Crystal  Space group  Functional  Result
KTlCoI4  P21/m  r²SCAN+U+rVV10  K-site Vzz 0.75 ×10²¹ V/m²; EFG asymmetry parameter η at the K site 0.73; magnitude of the K quadrupole coupling constant 1.09 MHz; max. NQR freq. (K) 0.591 MHz; Tl-site Vzz -4.07 ×10²¹ V/m²; EFG asymmetry parameter η at the Tl site 0.54
Ru2LaGeC  Cmcm  DFT-r2SCAN  C-site Vzz -2.98 ×10²¹ V/m²; EFG asymmetry parameter η at the C site 0.19
MoTlRbO4  P21/m  DFT-r2SCAN  Rb-site Vzz -7.04 ×10²¹ V/m²; EFG asymmetry parameter η at the Rb site 0.04; magnitude of the Rb quadrupole coupling constant 22.7 MHz; max. NQR freq. (Rb) 11.4 MHz; Tl-site Vzz 6.18 ×10²¹ V/m²; EFG asymmetry parameter η at the Tl site 0.88
Li2SiSe3  Cmc21  DFT-r2SCAN  Li-site Vzz 0.062 ×10²¹ V/m²; EFG asymmetry parameter η at the Li site 0.35; magnitude of the Li quadrupole coupling constant 0.060 MHz; max. NQR freq. (Li) 0.031 MHz; Si-site Vzz -3.33 ×10²¹ V/m²; EFG asymmetry parameter η at the Si site 0.73
Cs2PoCl6  Fm-3m  r²SCAN+rVV10  Cs-site Vzz 0.00 ×10²¹ V/m²; Po-site Vzz 0.00 ×10²¹ V/m²; Cl-site Vzz 13.7 ×10²¹ V/m²; EFG asymmetry parameter η at the Cl site 0.00; magnitude of the Cl quadrupole coupling constant 27.1 MHz; max. NQR freq. (Cl) 13.5 MHz
Fe2TaTi  P4/mmm  DFT-r2SCAN  Ti-site Vzz -0.40 ×10²¹ V/m²; EFG asymmetry parameter η at the Ti site 0.00; magnitude of the Ti quadrupole coupling constant 2.39 MHz; max. NQR freq. (Ti) 0.513 MHz; Ta-site Vzz 2.33 ×10²¹ V/m²; EFG asymmetry parameter η at the Ta site 0.00
NpCoRbN3  P-1  DFT-r2SCAN  Rb-site Vzz -7.23 ×10²¹ V/m²; EFG asymmetry parameter η at the Rb site 0.66; magnitude of the Rb quadrupole coupling constant 23.3 MHz; max. NQR freq. (Rb) 12.5 MHz; Co-site Vzz 3.28 ×10²¹ V/m²; EFG asymmetry parameter η at the Co site 0.79
C7H11LaN10O6  I212121  r²SCAN+rVV10  La-site Vzz -11.9 ×10²¹ V/m²; EFG asymmetry parameter η at the La site 0.97; magnitude of the La quadrupole coupling constant 59.3 MHz; max. NQR freq. (La) 11.4 MHz
InZn3Ir2Ca2  Cm  DFT-r2SCAN  In-site Vzz 6.60 ×10²¹ V/m²; EFG asymmetry parameter η at the In site 0.81; magnitude of the In quadrupole coupling constant 123 MHz; max. NQR freq. (In) 19.4 MHz
Pd8YCaB2  P6/mmm  DFT-r2SCAN  B-site Vzz -0.62 ×10²¹ V/m²; EFG asymmetry parameter η at the B site 0.00; magnitude of the B quadrupole coupling constant 0.610 MHz; max. NQR freq. (B) 0.305 MHz
AlCu7Ca2  P-4m2  DFT-r2SCAN  Ca-site Vzz 1.27 ×10²¹ V/m²; EFG asymmetry parameter η at the Ca site 0.31; magnitude of the Ca quadrupole coupling constant 1.25 MHz; max. NQR freq. (Ca) 0.265 MHz; Al-site Vzz -0.88 ×10²¹ V/m²; EFG asymmetry parameter η at the Al site 0.00
CrVC  Fdd2  DFT-r2SCAN  V-site Vzz -4.48 ×10²¹ V/m²; EFG asymmetry parameter η at the V site 0.53; magnitude of the V quadrupole coupling constant 5.64 MHz; max. NQR freq. (V) 1.17 MHz; Cr-site Vzz -3.54 ×10²¹ V/m²; EFG asymmetry parameter η at the Cr site 0.94